First-principles data

When TaC2 (space group P6/mmm) is calculated with PET-MAD-S 1.6 (machine-learned potential) (remark: doubtful: it relaxed to a cell whose proportions differ from the given one's by over 8%), the min. optical phonon freq. at Γ (imag. as negative) is -540.8 cm^-1.
We ran r2SCAN on CaIrO4 (space group P21) and found that its root mean square displacement (RMSD) of Ca along the crystallographic a axis at 298 K is 0.087 angstrom, its Ca rms displacement from equilibrium along b, ⟨u_b²⟩^(1/2), at 298 K is 0.102 angstrom, its rms displacement of Ca along c at 298 K is 0.098 angstrom, its root mean square displacement (RMSD) of Ir along the crystallographic a axis at 298 K is 0.052 angstrom, its Ir rms displacement from equilibrium along b, ⟨u_b²⟩^(1/2), at 298 K is 0.055 angstrom and its rms displacement of Ir along c at 298 K is 0.063 angstrom.
When tin on the cadmium site (SnCd) in CdSnAsP (space group I2_12_12_1) (at the chemical potential limit most favorable to the defect) is calculated with r²SCAN+rVV10 with HSE06 band edges (remark: further charges may be stable), the formation energy at the VBM for charge state +2 is -0.47 eV, the formation energy at the VBM for charge state +1 is 0.25 eV and the formation energy at the VBM for charge state 0 is 0.99 eV.
We ran r2SCAN on GaSi5 (space group P-3m1) and found that its ρ is 2.89 g/cc, its energy relative to competing phases is 23 meV per atom, its cohesive energy (E_coh) is 4.34 eV per atom and its D(E_F) is 0.06 per eV per atom.
We ran r2SCAN on VS (space group Cmcm) (at 300 kelvin) and found that its lattice thermal conductivity is 19 W/(m K), its k_L (no isotope scattering) is 19 W/(m K), its κ_L at 100 nm grain size is 11 W/(m K), its phonon thermal diffusivity D_ph is 8.2 mm²/s, its constant-volume heat capacity is 2.34 MJ/(m³ K) and its anharmonic phonon line width in % of frequency (heat-capacity-weighted average) is 0.82.
We ran HSE06 on a statistically disordered mixed crystal of GdxDy1−xVO3 (x = 0.75) (space group Pnma) (remark: 4f levels left out) and found that its calculated energy band gap is 2.41 eV.
We ran r²SCAN+U on BaCe(CO3)2F (space group R-3m) and found that its n(Ba 5p) per atom summed over filled states is 6.0, its normalized first moment of the occupied Ba 5p projected density of states about the VBM is -12.70 eV, its n(Ce 5d) per atom summed over filled states is 1.1, its normalized first moment of the occupied Ce 5d projected density of states about the VBM is -5.77 eV, its n(Ce 4f) per atom summed over filled states is 1.2 and its normalized first moment of the occupied Ce 4f projected density of states about the VBM is -0.26 eV.
We ran r²SCAN+rVV10 on In4GeSe4 (space group Pa-3) and found that its energy above hull (E_hull) is 6 meV per atom, its cohesive energy (E_coh) is 3.40 eV per atom and its ρ is 5.68 g/cc.
We ran r²SCAN+rVV10 shifted to the HSE06 gap on MoO2Br2 (space group Pmm2) and found that its long-wavelength refractive index is 2.64, its high-frequency relative permittivity is 6.98, its long-wavelength Δn is 0.862, its birefringence value (Δn) at λ = 589 nm is 4.475 and its direct absorption onset at α = 1 μm⁻¹ is 1.54 eV.
We ran r2SCAN on Mg3Sn/a-HfSiO4 (remark: a learned potential made the glass) and found that its vacuum work function of the separated metal slab is 3.46 eV.
When TiVF6 (space group Fm-3m) is calculated with r²SCAN+U, the C11 is 244 GPa, the C12 is 16.2 GPa and the C44 is 19.0 GPa.
We ran r2SCAN on RuIrCu (space group P4/nmm) and found that its a is 2.695 angstrom, its lattice parameter c is 10.88 angstrom, its ρ is 15.01 g/cc and its average nearest-neighbour interatomic distance is 2.581 angstrom.